Calculations on Cr4N in Cmmm with mBEEF yield a unit cell volume of 101.5 Å³ and a number of atoms in the cell of 10.
With vdW-DF3-opt1, we obtain for antifluorite dimagnesium carbide a unit cell volume (Z = 4) of 158.9 Å³.
Calculations on ScAlN2 in R-3m with PET-OMAD-S (machine-learned potential) yield a conventional cell volume (hexagonal axes) of 116.8 Å³ and a number of formula units Z of 3.
Calculations on Mg7ZnO8 in Cmmm, #65 with PBE+U yield a volume of the conventional unit cell (32 atoms) of 310.2 Å³.